DFT results

Calculations on ZnBeTe₂ (space group Pna2₁) with HSE06 yield a volume of 25 A^3/atom.